{"compound": "Ni3Sn", "space_group": "Fm-3m", "method": "PBE", "cell volume (16 atoms) [Å³]": 212.5, "volume per atom [Å³]": 13.28}
{"compound": "In2Ga2STeSe2", "space_group": "Pm", "method": "HSE06+D3(BJ)", "unit-cell volume (8 atoms) [Å³]": 212.0}
{"compound": "Hf2ZrTaW4Si4", "space_group": "Amm2", "method": "MS-B86bl", "unit cell volume [Å³]": 380.3, "number of formula units Z": 2}
{"compound": "InGa5B2N8", "space_group": "R3m", "method": "MACE-MPA-0 (machine-learned potential)", "cell volume V (hexagonal axes) [Å³]": 509.6, "number of formula units Z": 3, "volume per atom [Å³]": 10.62}
{"compound": "ordered Sr0.5Ca0.5O", "space_group": "P4/mmm", "method": "rigid-ion Morse (force field)", "unit cell volume [Å³]": 61.35, "number of atoms in the cell": 4}
{"compound": "Pt3CuAl2", "space_group": "P3m1", "method": "HSE06", "unit cell volume (Z = 1) [Å³]": 88.29}
{"compound": "Mn3SnN", "space_group": "P-4m2", "method": "MACE-MPA-0 (machine-learned potential)", "conventional cell volume (Z = 1) [Å³]": 62.38, "volume per atom [Å³]": 12.48}
{"compound": "K2Mo3O10 (dipotassium trimolybdate)", "space_group": "C2/c", "method": "r2SCAN", "volume of the conventional unit cell [Å³]": 976.8, "number of atoms in the cell": 60}
{"compound": "LaAgAuSi2", "space_group": "F222", "method": "BLYP", "unit cell volume (Z = 4) [Å³]": 423.3}
{"compound": "Y2Zr2ZnCd3", "space_group": "I4mm", "method": "PBEsol", "cell volume V [Å³]": 353.4, "number of atoms in the cell": 16}
{"compound": "Fe5Co", "space_group": "P2/m", "method": "r2SCAN", "volume of the unit cell [Å³]": 69.18, "number of formula units Z": 1, "volume per atom [Å³]": 11.53}
{"compound": "WMoSi2C4", "space_group": "P3m1", "method": "r2SCAN", "unit cell volume (8 atoms) [Å³]": 91.89, "volume per atom [Å³]": 11.49}